First-principles data

According to rev-vdW-DF2, the (110) surface of Ti2FePt (space group P4/mmm) (10.1 Å film) has a calculated band gap of 0.00 eV.

At the r2SCAN level, LaGeTeO6 (space group P312) shows a calculated band gap of 0.00 eV.

According to PBE0@PBE, La2TaNbO8 (space group Pnc2) (under an applied pressure of 12 GPa) has a calculated band gap of 7.05 eV.

According to HSE06, PuFeGeH2 (space group Cmcm) has a calculated band gap of 0.00 eV.

At the optB88-vdW level, RuAuNi4Si6 (space group Pmm2) shows a calculated band gap of 0.00 eV.

According to GW (G0W0 from HSE06), rubidium azide (RbN3) (space group R-3m) has a calculated band gap of 7.06 eV.

According to HSE06, Rb2NaNiCl6 (space group P-3m1) has a calculated band gap of 0.00 eV.

According to HSE06, CrAsSe (space group Pca21) (spins 90° spiral) has a calculated band gap of 1.74 eV.

At the HSE06 level, Na2ReH9 (space group Pnma) shows a calculated band gap of 6.28 eV.

At the HSE06+D3 level, antimony selenobromide (SbSeBr) (space group P63mc) shows a calculated band gap of 1.46 eV. Experimentally, SbSeBr (SbSI type, Pnma) has a band gap of 1.84 eV.

At the r2SCAN level, SrCo3O6 (space group C2/m) shows a calculated band gap of 0.00 eV.

According to PBEsol, CoTe5 (space group P2/m) (under an applied pressure of 3 GPa) has a calculated band gap of 0.00 eV.

According to r2SCAN+rVV10, SbTe2 (space group C2/m) has a calculated band gap of 0.33 eV.

According to r2SCAN, CrFe2Co (space group P4/mmm) has a calculated band gap of 0.00 eV.

At the r2SCAN level, Sc6CoSb2 (space group P-62m) shows a calculated band gap of 0.00 eV.

At the HSE06 level, RbKRe2O8 (space group C2/m) shows a calculated band gap of 5.90 eV.